Computed values

Formula  Symmetry  Method  Result
YCuSnTeSe2  Cmcm  r2SCAN+rVV10 shifted to the HSE06 gap  long-wavelength index of refraction 3.38; high-frequency relative permittivity 11.4; n(589 nm) 4.47; double refraction at long wavelengths 0.357; 589 nm birefringence 0.991; E_onset (direct absorption, α = 1/μm) 1.92 eV
LiTlCuF6  P-31c  r2SCAN shifted to the HSE06 gap  long-wavelength index of refraction 1.62; high-frequency relative permittivity 2.63; n(589 nm) 1.65; double refraction at long wavelengths 0.025; 589 nm birefringence 0.037; νd 24
Li2NpTe3  C2/m  r2SCAN+rVV10 shifted to the HSE06 gap  long-wavelength index of refraction 2.98; high-frequency relative permittivity 8.90; n(589 nm) 2.95; double refraction at long wavelengths 0.132; 589 nm birefringence 0.366; E_onset (direct absorption, α = 1/μm) 1.54 eV
DyCrTeO6  P-31c  r2SCAN+U shifted to the HSE06 gap  long-wavelength index of refraction 1.94; high-frequency relative permittivity 3.76; n(589 nm) 1.97; double refraction at long wavelengths 0.083; 589 nm birefringence 0.092; νd 40
CsTl2AsO4  Imm2  r2SCAN shifted to the HSE06 gap  long-wavelength index of refraction 1.95; high-frequency relative permittivity 3.81; n(589 nm) 2.01; double refraction at long wavelengths 0.028; 589 nm birefringence 0.035; νd 21
Ra2ScNpO6  Fm-3m  r2SCAN shifted to the HSE06 gap  long-wavelength index of refraction 2.04; high-frequency relative permittivity 4.15; n(589 nm) 2.08; νd 32; E_onset (direct absorption, α = 1/μm) 3.40 eV; calculated offset of the absorption onset above the band gap 0.42 eV
CsCeS2  P63/mmc  r2SCAN+rVV10 shifted to the HSE06 gap  long-wavelength index of refraction 2.02; high-frequency relative permittivity 4.07; n(589 nm) 2.08; double refraction at long wavelengths 0.070; 589 nm birefringence 0.085; νd 20
AgBi2NbO6  P2_1/c  r2SCAN shifted to the HSE06 gap  long-wavelength index of refraction 2.40; high-frequency relative permittivity 5.77; n(589 nm) 2.52; double refraction at long wavelengths 0.104; 589 nm birefringence 0.128; νd 16
Sr2MnAs2  Cmc2_1  r2SCAN+rVV10 shifted to the HSE06 gap  long-wavelength index of refraction 2.86; high-frequency relative permittivity 8.15; n(589 nm) 3.61; double refraction at long wavelengths 0.050; 589 nm birefringence 0.160; E_onset (direct absorption, α = 1/μm) 1.99 eV
TiVO4  C2/m  r2SCAN+U shifted to the HSE06 gap  long-wavelength index of refraction 2.23; high-frequency relative permittivity 4.99; n(589 nm) 2.34; double refraction at long wavelengths 0.130; 589 nm birefringence 0.125; νd 12
Ag2Cr3NbS8  P2/m  r2SCAN shifted to the HSE06 gap  long-wavelength index of refraction 3.44; high-frequency relative permittivity 11.9; n(589 nm) 3.34; double refraction at long wavelengths 0.479; 589 nm birefringence 0.213; E_onset (direct absorption, α = 1/μm) 1.07 eV
CdMnI4  C2/m  r2SCAN+U+rVV10 shifted to the HSE06 gap  long-wavelength index of refraction 2.21; high-frequency relative permittivity 4.87; n(589 nm) 2.31; double refraction at long wavelengths 0.049; 589 nm birefringence 0.060; νd 16
C9H11BrN2O3  P-1  r2SCAN+rVV10 shifted to the HSE06 gap  long-wavelength index of refraction 1.73; high-frequency relative permittivity 2.99; n(589 nm) 1.77; double refraction at long wavelengths 0.306; 589 nm birefringence 0.348; νd 25
Na2CaMoF8  Pmmm  r2SCAN+U shifted to the HSE06 gap  long-wavelength index of refraction 1.57; high-frequency relative permittivity 2.46; n(589 nm) 1.59; double refraction at long wavelengths 0.029; 589 nm birefringence 0.034; νd 43
C8H12ClCu  P-1  r2SCAN+rVV10 shifted to the HSE06 gap  long-wavelength index of refraction 1.70; high-frequency relative permittivity 2.90; n(589 nm) 1.73; double refraction at long wavelengths 0.160; 589 nm birefringence 0.174; νd 40
Na2Cd2Se2S  C2/m  r2SCAN+rVV10 shifted to the HSE06 gap  long-wavelength index of refraction 2.24; high-frequency relative permittivity 5.04; n(589 nm) 2.45; double refraction at long wavelengths 0.111; 589 nm birefringence 0.101; E_onset (direct absorption, α = 1/μm) 2.28 eV
SrY2F8  C2  r2SCAN shifted to the HSE06 gap  long-wavelength index of refraction 1.54; high-frequency relative permittivity 2.37; n(589 nm) 1.55; double refraction at long wavelengths 0.013; 589 nm birefringence 0.013; νd 100
NaCeO2  I4_1/amd  r2SCAN+U shifted to the HSE06 gap  long-wavelength index of refraction 1.87; high-frequency relative permittivity 3.48; n(589 nm) 1.91; double refraction at long wavelengths 0.037; 589 nm birefringence 0.041; E_onset (direct absorption, α = 1/μm) 3.15 eV
BaPb2IF5  P4/nmm  r2SCAN shifted to the HSE06 gap  long-wavelength index of refraction 1.98; high-frequency relative permittivity 3.92; n(589 nm) 2.05; double refraction at long wavelengths 0.055; 589 nm birefringence 0.072; νd 20
Tl2MoF5  C2/c  r2SCAN+U shifted to the HSE06 gap  long-wavelength index of refraction 1.85; high-frequency relative permittivity 3.41; n(589 nm) 1.90; double refraction at long wavelengths 0.044; 589 nm birefringence 0.053; νd 21
LiBiMgF6  P-31c  r2SCAN shifted to the HSE06 gap  long-wavelength index of refraction 1.59; high-frequency relative permittivity 2.52; n(589 nm) 1.61; double refraction at long wavelengths 0.008; 589 nm birefringence 0.008; νd 47
SrIn2UCl8  Pmmm  r2SCAN+rVV10 shifted to the HSE06 gap  long-wavelength index of refraction 2.06; high-frequency relative permittivity 4.24; n(589 nm) 2.04; double refraction at long wavelengths 0.085; 589 nm birefringence 0.423; E_onset (direct absorption, α = 1/μm) 1.52 eV
Eu(OH)F  C2/m  r2SCAN shifted to the HSE06 gap  long-wavelength index of refraction 1.84; high-frequency relative permittivity 3.37; n(589 nm) 2.15; double refraction at long wavelengths 0.092; 589 nm birefringence 0.210; E_onset (direct absorption, α = 1/μm) 2.01 eV
Na2CoPd2O6  C2/m  r2SCAN+U shifted to the HSE06 gap  long-wavelength index of refraction 2.45; high-frequency relative permittivity 6.01; n(589 nm) 2.76; double refraction at long wavelengths 0.434; 589 nm birefringence 0.612; E_onset (direct absorption, α = 1/μm) 2.24 eV